Simulation summary

formula  functional  valence offset (film less substrate) [eV]  conduction offset (film less substrate) [eV]
P-4m2 HgCdTe2(100) [zincblende (110)] on Cmcm InI(010)  r2SCAN+rVV10 with HSE06 band edges  0.05  -0.93